{"formula": "Ca2AgGa", "sg": "Amm2", "xc": "r²SCAN", "distance to the convex hull [meV/atom]": 46, "cohesive energy (E_coh) [eV atom⁻¹]": 2.84, "N(EF) [per eV per atom]": 0.83, "unrenormalised electronic heat capacity coefficient [mJ/(mol K²)]": 7.80, "crystal density [g/cm^3]": 4.06}
{"formula": "LaHfZrN3", "sg": "P21/m", "xc": "r²SCAN", "distance to the convex hull [meV/atom]": 79, "cohesive energy (E_coh) [eV atom⁻¹]": 6.81, "N(EF) [per eV per atom]": 0.33, "unrenormalised electronic heat capacity coefficient [mJ/(mol K²)]": 4.62, "crystal density [g/cm^3]": 8.94, "formation energy per atom including spin-orbit coupling [eV atom⁻¹]": -1.757}
{"formula": "ZrNbCAs", "sg": "P3̄m1, trigonal", "xc": "r²SCAN", "distance to the convex hull [meV/atom]": 17, "cohesive energy (E_coh) [eV atom⁻¹]": 6.62, "N(EF) [per eV per atom]": 0.18, "unrenormalised electronic heat capacity coefficient [mJ/(mol K²)]": 1.68, "crystal density [g/cm^3]": 7.34}
{"formula": "Ni₃AuP₈", "sg": "R3̄, rhombohedral", "xc": "r²SCAN", "distance to the convex hull [meV/atom]": 52, "cohesive energy (E_coh) [eV atom⁻¹]": 4.02, "N(EF) [per eV per atom]": 0.30, "unrenormalised electronic heat capacity coefficient [mJ/(mol K²)]": 8.4, "crystal density [g/cm^3]": 5.99, "formation energy per atom including spin-orbit coupling [eV atom⁻¹]": -0.321}
{"formula": "CrPd₅Te", "sg": "P4/mmm, tetragonal", "xc": "r²SCAN", "distance to the convex hull [meV/atom]": 18, "cohesive energy (E_coh) [eV atom⁻¹]": 3.97, "N(EF) [per eV per atom]": 0.68, "unrenormalised electronic heat capacity coefficient [mJ/(mol K²)]": 11.27, "crystal density [g/cm^3]": 10.01, "formation energy per atom including spin-orbit coupling [eV atom⁻¹]": -0.214}
{"formula": "Ti₂Mn", "sg": "Cmcm, orthorhombic", "xc": "r²SCAN", "distance to the convex hull [meV/atom]": 19, "cohesive energy (E_coh) [eV atom⁻¹]": 4.26, "N(EF) [per eV per atom]": 0.77, "unrenormalised electronic heat capacity coefficient [mJ/(mol K²)]": 5.46, "crystal density [g/cm^3]": 5.73}
{"formula": "Zr2TaRu5B2", "sg": "P4/mbm", "xc": "r²SCAN", "distance to the convex hull [meV/atom]": 0.0, "cohesive energy (E_coh) [eV atom⁻¹]": 7.04, "N(EF) [per eV per atom]": 0.26, "unrenormalised electronic heat capacity coefficient [mJ/(mol K²)]": 6.2, "crystal density [g/cm^3]": 10.71, "formation energy per atom including spin-orbit coupling [eV atom⁻¹]": -0.725}
{"formula": "Pd₆Zn₂P", "sg": "P6̄2m, hexagonal", "xc": "r²SCAN", "distance to the convex hull [meV/atom]": 56, "cohesive energy (E_coh) [eV atom⁻¹]": 3.91, "N(EF) [per eV per atom]": 0.41, "unrenormalised electronic heat capacity coefficient [mJ/(mol K²)]": 8.82, "crystal density [g/cm^3]": 10.21}
{"formula": "MgAu₂Zn₆", "sg": "C2/m, monoclinic", "xc": "r²SCAN", "distance to the convex hull [meV/atom]": 47, "cohesive energy (E_coh) [eV atom⁻¹]": 2.11, "N(EF) [per eV per atom]": 0.26, "unrenormalised electronic heat capacity coefficient [mJ/(mol K²)]": 5.49, "crystal density [g/cm^3]": 9.36, "formation energy per atom including spin-orbit coupling [eV atom⁻¹]": -0.186}
{"formula": "CaPt₂Ga₂", "sg": "I4/mmm, tetragonal", "xc": "r²SCAN", "distance to the convex hull [meV/atom]": 66, "cohesive energy (E_coh) [eV atom⁻¹]": 4.71, "N(EF) [per eV per atom]": 0.33, "unrenormalised electronic heat capacity coefficient [mJ/(mol K²)]": 3.90, "crystal density [g/cm^3]": 10.3, "formation energy per atom including spin-orbit coupling [eV atom⁻¹]": -0.869}
{"formula": "NiRu₂IrAl₄", "sg": "R3̄m, rhombohedral", "xc": "r²SCAN", "distance to the convex hull [meV/atom]": 7, "cohesive energy (E_coh) [eV atom⁻¹]": 5.71, "N(EF) [per eV per atom]": 0.17, "unrenormalised electronic heat capacity coefficient [mJ/(mol K²)]": 3.20, "crystal density [g/cm^3]": 9.04, "formation energy per atom including spin-orbit coupling [eV atom⁻¹]": -0.855}
{"formula": "ScRh₃Si₇", "sg": "R3̄c, rhombohedral", "xc": "r²SCAN", "distance to the convex hull [meV/atom]": 2, "cohesive energy (E_coh) [eV atom⁻¹]": 5.48, "N(EF) [per eV per atom]": 0.13, "unrenormalised electronic heat capacity coefficient [mJ/(mol K²)]": 3.3, "crystal density [g/cm^3]": 5.69, "experiment": "density 5.706 g/cm³ (from lattice constants, X-ray diffraction)"}
{"formula": "Ba₃ScTa₂O₉", "sg": "P3̄m1, trigonal", "xc": "r²SCAN", "distance to the convex hull [meV/atom]": 16, "cohesive energy (E_coh) [eV atom⁻¹]": 6.82, "N(EF) [per eV per atom]": 0.21, "unrenormalised electronic heat capacity coefficient [mJ/(mol K²)]": 7.5, "crystal density [g/cm^3]": 7.67, "formation energy per atom including spin-orbit coupling [eV atom⁻¹]": -3.378}
{"formula": "Y₄Mg₃Au₁₀", "sg": "Cmce, orthorhombic", "xc": "r²SCAN", "distance to the convex hull [meV/atom]": 0.0, "cohesive energy (E_coh) [eV atom⁻¹]": 4.12, "N(EF) [per eV per atom]": 0.43, "unrenormalised electronic heat capacity coefficient [mJ/(mol K²)]": 17.3, "crystal density [g/cm^3]": 11.62, "formation energy per atom including spin-orbit coupling [eV atom⁻¹]": -0.854}
{"formula": "Cs3KAu3", "sg": "C2/m", "xc": "r²SCAN", "distance to the convex hull [meV/atom]": 46, "cohesive energy (E_coh) [eV atom⁻¹]": 2.16, "N(EF) [per eV per atom]": 0.28, "unrenormalised electronic heat capacity coefficient [mJ/(mol K²)]": 4.62, "crystal density [g/cm^3]": 5.25, "formation energy per atom including spin-orbit coupling [eV atom⁻¹]": -0.237}
{"formula": "TaAs", "sg": "P-6m2", "xc": "r²SCAN", "distance to the convex hull [meV/atom]": 0.0, "cohesive energy (E_coh) [eV atom⁻¹]": 6.05, "N(EF) [per eV per atom]": 0.14, "unrenormalised electronic heat capacity coefficient [mJ/(mol K²)]": 0.66, "crystal density [g/cm^3]": 12.24, "formation energy per atom including spin-orbit coupling [eV atom⁻¹]": -0.636}